First-principles data

1. RuRh2Pd5 (P4/mmm, no. 123): GGA-PBE net magnetic moment 0.0 μB/atom
2. tantalum pentoxide (C2/m, no. 12), phosphorus-for-oxygen substitution (site 1 of 3), 20% P-doped: GGA-PBE (remark: doubtful: the moment doesn't fit the electron count, so bands are partly filled on this k-mesh) net spin moment of the cell 0.807 μB, largest spin moment on one atom 0.250 μB